## BaSrO2 (space group P4/mmm)
DFT (r2SCAN) results
conventional cell volume: 77.51 Å³
number of atoms in the cell: 4
volume per atom: 19.38 Å³

## half-Heusler BiNiTm
PET-OMat-S (machine-learned potential) results
conventional cell volume: 265.6 Å³
number of formula units Z: 4

## Li7Sb (space group P-6m2)
DFT (PBEsol) results
conventional cell volume: 147.9 Å³
number of atoms in the cell: 8

## N4Ti3V2 (space group C2/m)
DFT (r2SCAN) results
conventional cell volume: 179.4 Å³
number of formula units Z: 2